DFT results

When Cs2RuO2Cl4 (I4/mmm) is calculated with PBE, the cell volume V (18 atoms) is 567.9 Å³.

We ran r2SCAN+rVV10 on orthorhombic BaSr<sub>2</sub>Te<sub>3</sub> (Immm, #71) and found that its unit cell volume is 469.3 Å³ and its number of atoms in the cell is 12.